{"compound": "BaCr2As2", "space_group": "I4/mmm", "method": "PBEsol", "remark": "not the ground state", "magnetic moment [μB/formula unit]": 4.66}
{"compound": "Mo3MnAl2C2", "space_group": "P3m1", "method": "HISS", "total magnetic moment [μB per formula unit]": 2.66}
{"compound": "CdSn3Cu2O6", "space_group": "P4mm", "method": "HSE06", "remark": "another spin order may be lower", "net moment m per formula unit [μB]": 0.87}
{"compound": "Sn2GeSi", "space_group": "I-42d", "method": "HSE06", "magnetic moment [μB/formula unit]": 0.00}
{"compound": "B3As", "space_group": "R3", "method": "r2SCAN", "net magnetisation [μB per formula unit]": 0.00}
{"compound": "NiPtO3", "space_group": "Cmmm", "method": "r2SCAN+U", "net magnetic moment [μB per formula unit]": 0.00}
{"compound": "EuRh2", "space_group": "Fd-3m", "method": "r2SCAN", "magnetic moment [μB/formula unit]": 6.26}
{"compound": "AlOI", "space_group": "Pmmn", "method": "r2SCAN+rVV10", "net magnetic moment [μB/formula unit]": 0.00}
{"compound": "Ba3Fe2RhO9", "space_group": "P63mc", "method": "r2SCANh", "magnetic moment [μB per formula unit]": 0.00}
{"compound": "LiSrCuCl3F3", "space_group": "P1", "method": "PBEsol", "remark": "not the ground state", "net magnetic moment [μB/formula unit]": 1.17}
{"compound": "BaMnF6", "space_group": "R-3m", "method": "AM05", "magnetic moment per formula unit [μB]": 3.00}
{"compound": "OsAs2Se", "space_group": "P1", "method": "r2SCAN", "magnetic moment [μB per formula unit]": 0.00}
{"compound": "YNi4Be", "space_group": "P-6m2", "method": "r2SCAN+rVV10", "magnetic moment [μB per formula unit]": 0.00}
{"compound": "BaRu2O6", "space_group": "P-31m", "method": "HSE06", "net magnetisation [μB per formula unit]": 0.00}
{"compound": "CrFeIr2", "space_group": "I-4m2", "method": "HSE06", "remark": "another spin order may be lower", "total magnetic moment per formula unit [μB]": 5.93}
{"compound": "MoFe2Pt", "space_group": "I-4m2", "method": "PBEsol", "remark": "doubtful", "total spin moment per formula unit [μB]": 3.02}
{"compound": "TlNbO4", "space_group": "C2/c", "method": "r2SCAN", "net moment m per formula unit [μB]": 0.00}
{"compound": "Sc4V23FeGe24", "space_group": "C2", "method": "PBEsol", "total magnetic moment [μB per formula unit]": 2.30}
{"compound": "BaPd2Sb2", "space_group": "P4/nmm", "method": "r2SCAN", "magnetic moment [μB per formula unit]": 0.00}
{"compound": "La7RuCl12", "space_group": "R-3", "method": "r2SCAN+rVV10", "total spin moment per formula unit [μB]": 0.00}
{"compound": "FeMo", "space_group": "P4/nmm", "method": "PBEsol", "remark": "not the ground state", "magnetic moment [μB/formula unit]": 1.95}
{"compound": "ScMnPt4", "space_group": "F-43m", "method": "rMS-RPBEl", "remark": "another spin order may be lower", "net magnetic moment [μB/formula unit]": 4.63}
{"compound": "VCo3Ni4", "space_group": "I4/mmm", "method": "r2SCAN", "remark": "doubtful", "net moment [μB/formula unit]": 6.52}
{"compound": "Sc2MnCuSn4", "space_group": "Amm2", "method": "WC", "remark": "another spin order may be lower", "total magnetic moment [μB per formula unit]": 2.05}